compound, symmetry, case, method, remark, result, experiment
CdAs2, I4122, -, HSE06 with spin-orbit coupling, -, difference between the direct and fundamental band gaps (HSE06+SOC) 0.57 eV; SOC-induced band gap narrowing (HSE06) 0.00 eV, -
RuIrGeTi, #99, -, DFT-PBEsol, doubtful: the cell is unstable against strain in DFT, C11 219.0 GPa; C12 303.8 GPa; C13 161.3 GPa; C33 385.5 GPa; C44 58.55 GPa, -
Ga3Al2As4Sb, R3m, +1.6% biaxial strain in the (0001) plane, DFT (LDA), -, strain energy 5.681 meV atom⁻¹; mean in-plane normal stress in the tension-positive convention 2.359 GPa, -
ZnK4AsP, #160, -, DFT-PBEsol, doubtful, low-frequency dielectric constant 8.6, -
ZnPd2Li3Ge2, #115, -, DFT-r2SCAN, -, "width of the hyperbolic energy window 0.00 eV; CIE 1976 a,b chroma 28; lightness L* 70; a* 28; b* (yellowness/blueness) 0.00; minimum plasma energy over polarizations 6.22 eV", -
Hg7O6Cl2, P-1, -, r2SCAN+D4, -, calculated density 9.24 g/cc, -
CoNb6Ge, #200, -, DFT-r2SCAN, -, ΔH_f -0.16 eV/atom, -
VMnO3F3, #146, -, r2SCAN+U, -, calculated density 3.98 g/cc; energy relative to competing phases 34 meV atom⁻¹, -
Be2ThLaSi2, #164, -, DFT-r2SCAN, -, ρ(300 K) 30.9 μΩ cm, -
RbSmSe2, R-3m, -, DFT-HSE06, 4f levels left out, calculated energy gap 2.64 eV, -
Co2ZnS4, #62, -, DFT-r2SCAN, -, calculated energy gap 0.00 eV, -
chalcopyrite CdGeAs2, #122, -, DFT-HSE06, -, calculated minimum direct band gap 0.44 eV, band gap = 0.54 eV (chalcopyrite)
CuMn3BaAs3, #65, transition: Néel, "r2SCAN fit to orders, Monte Carlo", -, Néel temperature from energy mapping 499 K, -
Al2GaP3, #119, -, WC, -, hole conductivity effective mass (directional harmonic mean) 0.296 m_0, -
W3Ba2K2O12, #1, -, DFT-PBEsol, -, calculated density 4.71 g/cc, -
SrKAs, #189, -, DFT-r2SCAN, -, calculated density 3.46 g/cc; crystal binding energy relative to isolated atoms 2.68 eV/atom, -
Al3Pt3Si4, #229, -, DFT-PBE, -, net magnetic moment μ 0.00 μB per atom, -
Bi2PtK2, #63, -, r2SCAN+rVV10, -, cell volume per atom 33.1 A^3/atom, -
Rb2NiPdF6, R-3m, transition: Néel, "r2SCAN+U linear response, Monte Carlo", -, Néel temperature from linear-response theory 454 K, -
YLiSi, P-62m, "(10-10) surface, 12.0 Å film", optB88-vdW, -, surface energy per unit area 1.46 J/m², -
TiBa2PoO6, #148, -, DFT-r2SCAN, -, average electron effective mass 1.88 m_0, -
CsGeBrCl2, #144, -, r2SCAN+rVV10, -, cell volume per atom 32.3 A^3/atom, -
Heusler GaCu2Sc, #225, -, DFT-PBEsol, -, "near-Fermi-level density of states (DOS, window half-width ≈ 0.2 eV) 0.343 states/eV per atom; average electron speed at the Fermi level 5.997 10⁵ m/s; arithmetic mean of the Voigt and Reuss shear moduli 43.30 GPa; VRH-averaged elastic modulus E 115.9 GPa; C11 151.2 GPa; C12 103.9 GPa", -
NbLuN2, #194, -, DFT-r2SCAN, without LO-TO splitting, highest Γ-point phonon frequency 673 cm-1, -